Computed values

We ran vdW-DF3-opt1 on Ru3Pt2 intermetallic (I4/mmm) and found that its density of states within about 0.4 eV of the Fermi level is 1.105 states/eV per atom.
When Ti6InBi intermetallic (Pm-3) is calculated with DFT-r2SCAN, the density of states within about 0.4 eV of the Fermi level is 1.417 states/eV per atom.